Mn5Mg4Te3O18 [P-1, triclinic] | r2SCAN+U (remark: the magnetic order is undecided) | net magnetic moment per f.u. 5.00 μB
MnCaBaF7 [P21/c, monoclinic] | r2SCAN+U | total spin moment 0.00 μB per formula unit
PdK2I4 [P4/mmm, tetragonal] | r2SCAN | total spin moment per formula unit 0.00 μB
Al4Co3Fe3Si2 [Imm2, orthorhombic] | PBEsol | total magnetic moment 0.00 μB/formula unit
Ta2CsO2 [I4/mmm, tetragonal] | r2SCAN | magnetic moment per formula unit 0.00 μB
CrNa4Se2Br3 [R-3m, rhombohedral] | r2SCAN+rVV10 (remark: the magnetic order is undecided) | magnetic moment per formula unit 3.0 μB
AlCuCoRu [P4mm, tetragonal] | LDA (remark: another spin order may be lower) | total spin moment 1.44 μB/formula unit
MnZnTe2 [Pmmm, orthorhombic] | optB88-vdW | net moment per formula unit 0.00 μB
Sr2MgO6S [Pmma, orthorhombic] | r2SCAN | total magnetic moment per formula unit 0.00 μB
Ni3PdFe3Mn [Imm2, orthorhombic] | optPBE-vdW (remark: another spin order may be lower) | net magnetic moment per f.u. 12.78 μB
Be4SiN4 [Pm, monoclinic] | PBE | net moment 0.00 μB/formula unit
Co3Ti7 [P63mc, hexagonal] | r2SCAN | total magnetic moment per formula unit 0.00 μB
Hf5Te4 [I4/m] | r2SCAN | magnetic moment 0.00 μB per formula unit
MnPdF6 [P312] | r2SCAN+U (remark: the magnetic order is undecided) | net magnetic moment 5.00 μB/formula unit
Mn2TiK4As4 [P-42c, tetragonal] | r2SCAN+rVV10 | total spin moment 0.00 μB per formula unit
UAsTe [P4/nmm] | HSE06 (remark: doubtful: the cells may be in different spin or electronic states, so their differences needn't come from the stated change) | magnetic moment 2.71 μB/formula unit
chalcopyrite ZnSnAs2 [I-42d] | HSE06+D3 | magnetic moment 0.00 μB per formula unit
Ba2OTe [R-3m, rhombohedral] | r2SCAN | net magnetic moment 0.00 μB/formula unit
Sr9LaNi5O20 [Cmmm] | r2SCAN (remark: the magnetic order is undecided) | magnetic moment 1.00 μB/formula unit
Sc7B8O3 [P-6m2, hexagonal] | r2SCAN | net moment 0.00 μB/formula unit
OsCsO3 [P63/mmc, hexagonal] | r2SCAN | total magnetic moment 0.00 μB/formula unit
PdNiPt8 [P4/m, tetragonal] | LDA+SOC (remark: another spin order may be lower) | total magnetic moment 0.91 μB/formula unit
Pt4CoNi3 [C2/m, monoclinic] | PBEsol (remark: another spin order may be lower) | net magnetic moment 5.33 μB/formula unit
NiMnSe3 [R-3, rhombohedral] | PBEsol | total magnetic moment 2.59 μB/formula unit
Sc2CS [P63/mmc, hexagonal] | HSE06 | total magnetic moment 0.00 μB/formula unit
Ga5Fe2Hf4 [P2/m, monoclinic] | r2SCAN | net magnetic moment 1.67 μB per formula unit
BiTaO4 [P2/c] | HSE06 | net moment per formula unit 0.00 μB
Cs3MnCl5 [I4/mcm] | PBE | magnetic moment per formula unit 0.00 μB
Mg3CoSi2O8 [Pmc21] | WC (remark: another spin order may be lower) | net moment per formula unit 3.00 μB
Bi2U [P4/nmm, tetragonal] | r2SCAN (remark: not the ground state) | magnetic moment 2.43 μB per formula unit
Zr6TcSb2 [P-62m] | PBEsol | total spin moment 0.00 μB/formula unit
GaInZnCd2As2Se2S [Cm, monoclinic] | r2SCAN | net magnetic moment per f.u. 0.00 μB